DFT results

Calculations on GaSb/InAs on GaSb(001) with HSE06+SOC yield an electron barrier from the first layer into the second of -0.881 eV, a hole barrier from the first layer into the second of 0.555 eV, a calculated first layer's gap of 0.589 eV and a calculated second layer's gap of 0.263 eV. When the interface of GaSb with InAs is measured, the conduction band offset is 0.88 eV (in size) and the valence band offset is 0.51 eV (GaSb's edge is the higher, (100) face, derived from measured 0.150 eV band overlap, superlattice optical absorption).
With HSE06+SOC, we obtain for an InGaP (In content 50%)/AlAs heterostructure, (110) orientation, at the in-plane lattice constant of GaAs an electron barrier from the first layer into the second of -0.060 eV, a hole barrier from the first layer into the second of 0.084 eV, a calculated first layer's gap of 1.945 eV and a calculated second layer's gap of 1.969 eV.
Calculations on a BaZr₀.₂₅Ti₀.₇₅O₃/PbHfO₃ heterostructure, (001) orientation, at the in-plane lattice constant of NdScO₃ with a dielectric-dependent hybrid+SOC (remark: this method failed a lab check: barrier for electrons) yield an electron barrier from the first layer into the second of 0.380 eV.
Calculations on an InSb/InAsSb (Sb content 56.25%) heterostructure, (110) orientation, at the in-plane lattice constant of InAs₀.₄₃₇₅Sb₀.₅₆₂₅ with HSE06+SOC (remark: a layer has next to no gap) yield an electron barrier from the first layer into the second of -0.527 eV and a calculated second layer's gap of 0.00662 eV.